{"formula": "NaSnP", "sg": "P63mc", "xc": "BLYP", "volume of the conventional unit cell (Z = 2) [Å³]": 170.2, "volume per atom [Å³]": 28.36}